{"compound": "intermetallic Hf2ZrFe6Al3", "space_group": "Immm", "method": "DFT (r2SCAN)", "remark": "doubtful: the cells may be in different spin or electronic states, so their differences needn't come from the stated change; another spin order may be lower", "total spin moment per formula unit [μB]": 11.87}
{"compound": "cesium gallium chloride (Cs3GaCl6)", "space_group": "C222_1", "method": "r2SCAN+rVV10", "total spin moment [μB/formula unit]": 0.00}
{"compound": "americium iodide (AmI3)", "space_group": "P6_3/m", "method": "hybrid DFT (HSE06)", "remark": "another spin order may be lower", "magnetic moment [μB per formula unit]": 6.0}
{"compound": "CsTlO2", "space_group": "I4/mcm", "method": "DFT (r2SCAN)", "net moment per formula unit [μB]": 0.00}
{"compound": "intermetallic PtFe2", "space_group": "P-3m1", "method": "DFT (PBE)", "remark": "another spin order may be lower", "total magnetic moment [μB/formula unit]": 5.95}
{"compound": "lithium vanadium sulfide (Li3VS4)", "space_group": "I-42m", "method": "r2SCAN+rVV10", "magnetic moment per formula unit [μB]": 0.00}
{"compound": "Ta2VTe6", "space_group": "C2/m", "method": "r2SCAN+rVV10", "total spin moment [μB per formula unit]": 0.00}
{"compound": "radium barium hafnium oxide (RaBa2HfO5)", "space_group": "Immm", "method": "DFT (r2SCAN)", "magnetic moment per formula unit [μB]": 0.00}